At the DFT (PBEsol) level, Sc3Sb2Te in C2/c, monoclinic (remark: doubtful: it relaxed to a cell whose proportions differ from the given one's by over 8%) shows a conventional cell volume (24 atoms) of 588.0 Å³ and a volume per atom of 24.50 Å³.

At the r2SCAN+D3(BJ)-ATM level, PdPtGe in P6_3mc, hexagonal shows a unit-cell volume (6 atoms) of 94.99 Å³.

At the DFT (r2SCAN) level, CoSn-type RhPb shows a conventional cell volume (Z = 3) of 125.7 Å³.

According to r2SCAN+rVV10, Mn3O4(OH)4 in P1, triclinic has a volume of the conventional unit cell of 113.6 Å³ and a number of formula units Z of 1.

At the hybrid DFT (HSE06) level, TiAuAg in I4mm, tetragonal shows a conventional cell volume of 102.2 Å³ and a number of atoms in the cell of 6.

According to r2SCAN+D4, Pt2Ag5H4 in I4/mmm, tetragonal has a cell volume V (44 atoms) of 552.6 Å³.

At the DFT (r2SCAN) level, Mn2RuGe in F-43m, cubic shows a unit cell volume of 216.2 Å³ and a number of atoms in the cell of 16.

At the PBEsol+D3(BJ)+SOC level, GaAlPSb in P222_1, orthorhombic shows a volume of the unit cell of 188.5 Å³ and a number of formula units Z of 2.

At the DFT (r2SCAN) level, tavorite-type Fe(SO4)F in C2/c, monoclinic shows a unit cell volume of 331.0 Å³ and a number of atoms in the cell of 28.

According to DFT (r2SCAN), NaInSn3 in P2/m, monoclinic has a volume of the conventional unit cell (10 atoms) of 327.0 Å³ and a volume per atom of 32.70 Å³.

At the DFT (r2SCAN) level, Hf2NiAs2 in P63/mmc shows a volume of the conventional unit cell (Z = 2) of 170.0 Å³.

At the DFT (r2SCAN) level, CoTa3Se6 in P6322 shows a volume of the unit cell (20 atoms) of 397.6 Å³.